Simulation summary

r2SCANh gives Cu2MgSnSe4 (I-4) a cell volume of 383.0 Å³, a number of atoms in the cell of 16 and a volume per atom of 23.94 Å³.

MACE-MPA-0 (machine-learned potential) gives CrW₃C₂N₂ (No. 156) a unit cell volume of 78.19 Å³, a number of formula units Z of 1 and a volume per atom of 9.774 Å³.